Calculated properties

At the PET-OMat-S (machine-learned potential) level, LaAuSe2 (space group Pnnm) shows a lowest optical phonon frequency at Γ (imaginary shown as negative) of 18.39 cm⁻¹.
At the Stillinger-Weber (force field) level, Cd₂ZnSeTe₂ (space group I-4m2) (shear strain of +1.2% between the [001] and [100] directions) shows a lowest optical phonon frequency at Γ (imaginary shown as negative) of 64.42 cm⁻¹.
According to HSE06+D3(BJ), HfMo3S5Te3 (space group P3m1) has a lowest optical phonon frequency at Γ (imaginary shown as negative) of 21.65 cm⁻¹.
According to PET-OMat-S (machine-learned potential), hcp magnesium metal (space group P6₃/mmc) (+3% (0001) biaxial strain, out-of-plane dimension fixed) has a lowest optical phonon frequency at Γ (imaginary shown as negative) of 127.4 cm⁻¹.
According to PBEsol, CsKLi₂Sn₂S₄ (space group Cm) has a lowest optical phonon frequency at Γ (imaginary shown as negative) of 24.30 cm⁻¹.
According to N12, CsNaPdH2 (space group R3m) has a lowest optical phonon frequency at Γ (imaginary shown as negative) of -77.10 cm⁻¹.
According to MACE-MPA-0 (machine-learned potential), Ta₂Nb₂AsN₃ (space group Pmm2) (under biaxial strain of -0.8% in the (001) plane) (remark: doubtful: it relaxed to a cell whose proportions differ from the given one's by over 8%) has a lowest optical phonon frequency at Γ (imaginary shown as negative) of 58.65 cm⁻¹.
According to GFN1-xTB (tight binding), Pb₄SnSe₂Te₃ (space group R3m) has a lowest optical phonon frequency at Γ (imaginary shown as negative) of 10.70 cm⁻¹.
According to GFN1-xTB (tight binding), WNb3SSe7 (space group P3m1) (remark: doubtful: it relaxed to a cell whose proportions differ from the given one's by over 8%) has a lowest optical phonon frequency at Γ (imaginary shown as negative) of -34.19 cm⁻¹.
At the PBEsol level, MgZrTa (space group Cmme) shows a lowest optical phonon frequency at Γ (imaginary shown as negative) of 42.06 cm⁻¹.
At the r2SCAN level, MgCdHgS₃ (space group P-4m2) shows a lowest optical phonon frequency at Γ (imaginary shown as negative) of 22.62 cm⁻¹, a directionally averaged lattice thermal conductivity κ_L at room temperature of 2.149 W/(m·K), a lattice thermal conductivity perpendicular to the c axis at room temperature of 2.855 W/(m·K), a c-axis κ_lat at room temperature of 0.737 W/(m·K) and a κ_l,avg (300 K, no isotope scattering) of 2.195 W/(m·K).
According to PBEsol, LiHSe (lithium hydroselenide) (space group Cc) (+1.6% [001] uniaxial strain) has a lowest optical phonon frequency at Γ (imaginary shown as negative) of 72.99 cm⁻¹.
According to PBEsol, Al₂SSe₂ (space group Cc) has a lowest optical phonon frequency at Γ (imaginary shown as negative) of 66.21 cm⁻¹, a mean clamped-ion dielectric constant of 5.816 and a directionally averaged long-wavelength refractive index of 2.412.
At the PBEsol level, Zr₄MoIr₃ (space group I4/mmm) shows a lowest optical phonon frequency at Γ (imaginary shown as negative) of 79.75 cm⁻¹.
At the rev-vdW-DF2 level, Ba₄SrTe₅ (space group R-3m) shows a lowest optical phonon frequency at Γ (imaginary shown as negative) of 37.51 cm⁻¹.
At the PBEsol level, Zr5VC6 (space group P-3m1) shows a lowest optical phonon frequency at Γ (imaginary shown as negative) of 98.12 cm⁻¹, an e-ph resistivity at room temperature (I ∥ ab) of 130.9 μΩ cm, a phonon contribution to the c-axis resistivity at room temperature of 112.1 μΩ cm, an electron-phonon mass enhancement parameter λ of 0.769 and a mean free path l_e of conduction electrons at room temperature of 2.711 nm.
At the HSE06 level, CsRbGeCl₄ (space group I4mm) (+2% [110] uniaxial strain) (remark: doubtful: two programs disagree under PBEsol) shows a lowest optical phonon frequency at Γ (imaginary shown as negative) of -130.7 cm⁻¹.
At the r2SCAN level, CaO (space group P63/mmc) (+1.5% biaxial strain in the (0001) plane) shows a lowest optical phonon frequency at Γ (imaginary shown as negative) of 175.1 cm⁻¹, a mean clamped-ion dielectric constant of 3.582, a directionally averaged long-wavelength refractive index of 1.893 and a birefringence n_∥ − n_⊥ relative to the optic axis of 0.018. Measurements on unstrained CaO (Fm-3m) find an electronic permittivity of 3.28 (square of refractive index, labelled sodium D line). Measurements on unstrained CaO (cubic, Fm-3m) find a refractive index of 1.83 (at 589 nm, light microscopy).
At the HISS level, Zn₂C (space group P6₃/mmc) shows a lowest optical phonon frequency at Γ (imaginary shown as negative) of -37.36 cm⁻¹.
At the optB88-vdW level, Sn₄Se₃Te (space group R-3m) (under biaxial strain of +1.5% in the (0001) plane) shows a lowest optical phonon frequency at Γ (imaginary shown as negative) of -65.34 cm⁻¹.
At the r2SCAN+D3(BJ)-ATM level, NaBC (space group P6₃/mmc) (under biaxial strain of -3% in the (0001) plane) shows a lowest optical phonon frequency at Γ (imaginary shown as negative) of 167.7 cm⁻¹.
According to r2SCAN, Pb₅Se₃Te₂ (space group Immm) has a lowest optical phonon frequency at Γ (imaginary shown as negative) of -40.41 cm⁻¹.
According to r2SCAN, Sc₂S (space group P-3m1) has a lowest optical phonon frequency at Γ (imaginary shown as negative) of 177.7 cm⁻¹.
At the PBEsol level, SrMgO2 (space group P3121) (on the lattice of BaMgO2) shows a lowest optical phonon frequency at Γ (imaginary shown as negative) of 54.70 cm⁻¹, a mean clamped-ion dielectric constant of 3.410, a directionally averaged long-wavelength refractive index of 1.847 and a birefringence n_∥ − n_⊥ relative to the optic axis of 0.018.